LaO6RuSrZn [Pc, monoclinic] by r²SCAN → mean phonon frequency (Sr) 139 cm-1, mean phonon frequency (La) 120 cm-1, mean phonon frequency (Zn) 177 cm-1, mean phonon frequency (Ru) 265 cm-1, mean phonon frequency (O) 390 cm-1